First-principles data

compound & space group & case & functional & remark & specific surface energy [J/m²] & measured \\
\hline
BaSr3Zn2 & C2/m & (110) surface, 4.3 Å film & HSE06 & doubtful: it includes the strain energy of another functional's geometry & 0.43 & - \\
chalcopyrite silver thiogallate(110) surface & I-42d & t_film = 8.0 Å & LDA & doubtful: it includes the strain energy of another functional's geometry & 0.55 & - \\
potassium gold oxide K3AuO2 & Ibam & (001) facet & r2SCAN & - & 0.36 & - \\
scandium rhodium germanide ScRh2Ge & I4/mmm & (112) facet, terminated by ScRh2Ge over ScRh2Ge & r2SCAN & - & 1.33 & - \\
CaMnTeO6 & P312 & (10-11) surface & r²SCAN+U & may be polar & 1.17 & - \\
TiSeS(02-21) surface & R3m & - & r²SCAN+rVV10 & - & 0.72 & - \\
nickel aluminum silicide Ni2AlSi & P2_1 & (010) facet, without spin polarization & r2SCAN & - & 1.64 & - \\
ordered In0.5Al0.5Sb(110) surface & I-42d & - & r2SCAN & - & 0.53 & - \\
intermetallic Sc6FeGa2(10-10) surface & P-62m & terminated by Sc over Ga & r2SCAN & - & 1.35 & - \\
sodium gallium silicide NaGaSi & P6_3/mmc & (11-20) facet, t_film = 8.2 Å & r2SCAN & - & 0.93 & - \\
barium bismuth iridium oxide Ba2BiIrO6 & R-3 & (111) facet & r2SCAN & - & 0.60 & - \\
cubic perovskite SrFeO3 & Pm-3m & (210) surface, ending in half a plane of SrO over FeO2 & r2SCAN & - & 1.22 & - \\
calcium titanium oxide Ca2TiO4 & Pbam & (111) facet & r2SCAN & - & 0.89 & - \\
lanthanum indium germanide La3In4Ge & I4/mcm & (112) facet & r²SCAN+rVV10 & - & 1.04 & - \\
NaIBr2(11-20) surface & P6_3/mmc & t_film = 4.6 Å & HSE06 & - & 0.05 & - \\
BeZnPo2(110) surface & I-42d & - & r²SCAN+rVV10 & - & 0.40 & - \\
Sr3Cd2As2Se2(01-18) surface & R-3m & - & r²SCAN+rVV10 & - & 0.75 & - \\
intermetallic Sm5Fe2Ga(001) surface & I4/mcm & - & r2SCAN & - & 0.92 & - \\
rhodium tungsten oxide Rh2WO6 & P4_2/mnm & (210) facet & r²SCAN+U & may be polar & 1.61 & - \\
barium iridium germanide BaIr2Ge2 & I4/mmm & (001) facet, alternative slab cut & r²SCAN+rVV10 & - & 1.14 & - \\
molybdenum cobalt nickel silicide MoCoNi2Si5 & Imm2 & (100) facet, t_film = 5.7 Å & PBEsol & - & 1.87 & - \\
nickel dichromate(001) surface & P2_1/c & - & r²SCAN+U & - & 0.24 & - \\
gold indium iodide AuInI4 & P2_1/m & (12-1) facet & r²SCAN+rVV10 & perhaps lowered by a distortion & 0.17 & - \\
copper mercury indium sulfide CuHg2InS4 & Pmn2_1 & (210) facet & r2SCAN & - & 0.33 & - \\
lead(IV) sulfide(10-10) surface & P-3m1 & - & r²SCAN+rVV10 & - & 0.25 & - \\
BaMoO3F2(1-10) surface & P-1 & - & r2SCAN & - & 0.28 & - \\
CdSnGeSbP & P1 & (11-1) surface & r2SCAN & - & 0.45 & - \\
intermetallic Rh3Al(110) surface & I4/mmm & - & r2SCAN & - & 2.32 & - \\
intermetallic CaSc4Au5(105) surface & P4/mmm & - & r2SCAN & - & 1.13 & - \\
bismuth-V(100) surface & - & terminated by Bi over Bi & r²SCAN+rVV10 & - & 0.46 & Bi (phase not stated): mean surface energy = 0.55 J/m² (523 K) \\
Bi6Zn2Ru8O27 & C2 & (110) surface & r2SCAN & - & 0.97 & - \\
Zr3Pt4Sb4 & I-42m & (101) surface & r2SCAN & may be polar & 1.42 & - \\